{"compound": "barium yttrium silver telluride (BaYAgTe₃)", "space_group": "Cmcm", "method": "r2SCAN+rVV10", "shear modulus μ [GPa]": 21, "Young modulus [GPa]": 53}
{"compound": "rhodium telluride (Rh₃Te₈)", "space_group": "P2/m", "method": "r²SCAN", "shear modulus μ [GPa]": 36, "Young modulus [GPa]": 90}
{"compound": "Li3YN2", "space_group": "Ia-3", "method": "r²SCAN", "shear modulus μ [GPa]": 48, "Young modulus [GPa]": 122}
{"compound": "Cu₃SeTe₃Ti", "space_group": "R3m", "method": "r2SCAN+rVV10", "shear modulus μ [GPa]": 12.4, "Young modulus [GPa]": 33.3, "ν": 0.34, "calculated density [g/cm3]": 5.99, "bulk modulus −V(∂P/∂V) [GPa]": 34.8, "universal anisotropy index A^U": 1.2}
{"compound": "ScMg4", "space_group": "I4/mmm", "method": "r²SCAN", "shear modulus μ [GPa]": 21.4, "Young modulus [GPa]": 55.1, "ν": 0.29, "calculated density [g/cm3]": 2.06, "bulk modulus −V(∂P/∂V) [GPa]": 43.0, "universal anisotropy index A^U": 12}
{"compound": "C₁₄H₁₈Cl₄MoN₂", "space_group": "C2/m", "method": "r2SCAN+rVV10", "shear modulus μ [GPa]": 6.6, "Young modulus [GPa]": 17.1, "ν": 0.29, "calculated density [g/cm3]": 1.84, "bulk modulus −V(∂P/∂V) [GPa]": 12.9, "universal anisotropy index A^U": 1.8}
{"compound": "Sc-Cu-Al compound Sc₃Cu₂Al₄", "space_group": "C2/m", "method": "r²SCAN", "shear modulus μ [GPa]": 62.7, "Young modulus [GPa]": 153, "ν": 0.22, "calculated density [g/cm3]": 3.93, "bulk modulus −V(∂P/∂V) [GPa]": 87.9, "universal anisotropy index A^U": 0.43}
{"compound": "BaCuAsF", "space_group": "P4/nmm", "method": "r²SCAN", "shear modulus μ [GPa]": 31.2, "Young modulus [GPa]": 80.1, "ν": 0.28, "calculated density [g/cm3]": 5.99, "bulk modulus −V(∂P/∂V) [GPa]": 61.5, "universal anisotropy index A^U": 0.64}
{"compound": "Ca-Zn-Al compound Ca₃Zn₈Al₃", "space_group": "Immm", "method": "r²SCAN", "shear modulus μ [GPa]": 39, "Young modulus [GPa]": 98}
{"compound": "hafnium aluminum carbide (HfAl₄C₄)", "space_group": "P-3m1", "method": "r²SCAN", "shear modulus μ [GPa]": 134.4, "Young modulus [GPa]": 326}
{"compound": "Ca-Mg-Ir compound CaMgIr₄", "space_group": "F-43m", "method": "r²SCAN", "shear modulus μ [GPa]": 65.5, "Young modulus [GPa]": 177, "ν": 0.35, "calculated density [g/cm3]": 13.5, "bulk modulus −V(∂P/∂V) [GPa]": 194, "universal anisotropy index A^U": 0.72}
{"compound": "GdK₃O₇Si₂", "space_group": "P6₃/mcm", "method": "r²SCAN", "shear modulus μ [GPa]": 45.9, "Young modulus [GPa]": 118, "ν": 0.29, "calculated density [g/cm3]": 3.57, "bulk modulus −V(∂P/∂V) [GPa]": 92.5, "universal anisotropy index A^U": 0.04}
{"compound": "C₇H₅Cl₂NO", "space_group": "Cc", "method": "r2SCAN+rVV10", "shear modulus μ [GPa]": 5.9, "Young modulus [GPa]": 15.4, "ν": 0.30, "calculated density [g/cm3]": 1.66, "bulk modulus −V(∂P/∂V) [GPa]": 11.5, "universal anisotropy index A^U": 2.5}
{"compound": "OSiY₃", "space_group": "Pnma", "method": "r²SCAN", "shear modulus μ [GPa]": 56.2, "Young modulus [GPa]": 139, "ν": 0.24, "calculated density [g/cm3]": 4.96, "bulk modulus −V(∂P/∂V) [GPa]": 88.0, "universal anisotropy index A^U": 0.14}
{"compound": "Mo-Al compound MoAl₃", "space_group": "Immm", "method": "r²SCAN", "shear modulus μ [GPa]": 97, "Young modulus [GPa]": 239}
{"compound": "AsF₅Zn", "space_group": "C2/c", "method": "r²SCAN", "shear modulus μ [GPa]": 15.6, "Young modulus [GPa]": 38.8, "ν": 0.24, "calculated density [g/cm3]": 4.20, "bulk modulus −V(∂P/∂V) [GPa]": 20.3, "universal anisotropy index A^U": 4.2}
{"compound": "niobium manganese phosphide (NbMnP)", "space_group": "Pnma", "method": "r²SCAN", "shear modulus μ [GPa]": 119, "Young modulus [GPa]": 294}
{"compound": "ErAu4", "space_group": "I4/m", "method": "r²SCAN", "shear modulus μ [GPa]": 33.6, "Young modulus [GPa]": 92.8, "ν": 0.38, "calculated density [g/cm3]": 16.9, "bulk modulus −V(∂P/∂V) [GPa]": 132, "universal anisotropy index A^U": 1.3}
{"compound": "Ni₂SSe₂Ta", "space_group": "P2₁/m", "method": "r2SCAN+rVV10", "shear modulus μ [GPa]": 25, "Young modulus [GPa]": 63}
{"compound": "yttrium gallium nitride (Y₄GaN₃)", "space_group": "P6₃/mmc", "method": "r²SCAN", "shear modulus μ [GPa]": 84, "Young modulus [GPa]": 206}
{"compound": "Na2AgInF6", "space_group": "R3", "method": "r²SCAN", "shear modulus μ [GPa]": 13.7, "Young modulus [GPa]": 37.6, "ν": 0.37, "calculated density [g/cm3]": 4.37, "bulk modulus −V(∂P/∂V) [GPa]": 46.0, "universal anisotropy index A^U": 0.27}
{"compound": "strontium titanium nitride (Sr₅Ti₂N₆)", "space_group": "P-1", "method": "r²SCAN", "shear modulus μ [GPa]": 41.6, "Young modulus [GPa]": 106, "ν": 0.28, "calculated density [g/cm3]": 4.50, "bulk modulus −V(∂P/∂V) [GPa]": 78.7, "universal anisotropy index A^U": 0.35}
{"compound": "rubidium gold carbide (RbAuC₂)", "space_group": "P4/mmm", "method": "r²SCAN", "shear modulus μ [GPa]": 17.1, "Young modulus [GPa]": 44.3, "ν": 0.30, "calculated density [g/cm3]": 4.86, "bulk modulus −V(∂P/∂V) [GPa]": 19.8, "universal anisotropy index A^U": 68}
{"compound": "Y-Sc-Zn compound YScZn₄", "space_group": "P6/mmm", "method": "r²SCAN", "shear modulus μ [GPa]": 56.2, "Young modulus [GPa]": 137, "ν": 0.22, "calculated density [g/cm3]": 5.90, "bulk modulus −V(∂P/∂V) [GPa]": 80.0, "universal anisotropy index A^U": 0.22}
{"compound": "AgCu2F6", "space_group": "C2/m", "method": "r2SCAN+U", "shear modulus μ [GPa]": 23, "Young modulus [GPa]": 61}
{"compound": "lanthanum copper cobalt oxide (LaCu₃Co₄O₁₂)", "space_group": "Im-3", "method": "r2SCAN+U", "shear modulus μ [GPa]": 133, "Young modulus [GPa]": 337, "ν": 0.27, "calculated density [g/cm3]": 6.87, "bulk modulus −V(∂P/∂V) [GPa]": 240, "universal anisotropy index A^U": 0.12}
{"compound": "Mg-Pt-Al compound MgPtAl₂", "space_group": "Cmcm", "method": "r²SCAN", "shear modulus μ [GPa]": 47.3, "Young modulus [GPa]": 124, "ν": 0.31, "calculated density [g/cm3]": 6.61, "bulk modulus −V(∂P/∂V) [GPa]": 105, "universal anisotropy index A^U": 0.54}
{"compound": "potassium gold sulfide (KAuS)", "space_group": "Cmcm", "method": "r2SCAN+rVV10", "shear modulus μ [GPa]": 11, "Young modulus [GPa]": 27}
{"compound": "Ta-Mn-Os compound Ta₄Mn₃Os", "space_group": "Pmmm", "method": "r²SCAN", "shear modulus μ [GPa]": 138, "Young modulus [GPa]": 353}
{"compound": "Zr-Cu-In compound ZrCu₉In₂", "space_group": "R-3m", "method": "r²SCAN", "shear modulus μ [GPa]": 46.1, "Young modulus [GPa]": 124, "ν": 0.35, "calculated density [g/cm3]": 8.82, "bulk modulus −V(∂P/∂V) [GPa]": 135, "universal anisotropy index A^U": 0.24}
{"compound": "Fe-Ni compound Fe₄Ni₅", "space_group": "P4/mmm", "method": "r²SCAN", "shear modulus μ [GPa]": 90, "Young modulus [GPa]": 234}
{"compound": "HfFeCoH3", "space_group": "C2", "method": "PBEsol", "shear modulus μ [GPa]": 61, "Young modulus [GPa]": 163}